First-principles data

- hexagonal PdSc$_{2}$ in P-62m: GGA-PBE unit cell volume (Z = 3) 188.5 Å³
- Ac3In in Pm-3m: GGA-PBEsol unit cell volume (4 atoms) 144.0 Å³
- cubic InMgLi$_{2}$ in Fm-3m: MS2 unit cell volume 294.2 Å³, number of formula units Z 4
- tetragonal NbRb$_{2}$Br$_{2}$Cl$_{4}$ in I4/mmm: r2SCAN+rVV10 unit cell volume (Z = 2) 524.2 Å³
- tetragonal Ag$_{3}$V$_{8}$Li in P4/mmm: GGA-PBE unit cell volume 180.7 Å³, number of formula units Z 1
- Mn2Zn5 in C2/c: r²SCAN unit cell volume 395.6 Å³, number of atoms in the cell 28
- monoclinic BiPt$_{8}$ in C2/m: PET-OMat-S (machine-learned potential) unit cell volume 299.3 Å³, number of atoms in the cell 18, volume per atom 16.63 Å³
- Si2ON2 in Cmc21: r²SCAN unit cell volume (Z = 4) 237.4 Å³